Calculated properties

r2SCAN+rVV10 with HSE06 band edges gives P42/mmc PtS(100) on P63mc InN(0001)A a barrier height for holes going from PtS to InN of 0.800 eV and a barrier height for electrons going from InN to PtS of 1.68 eV.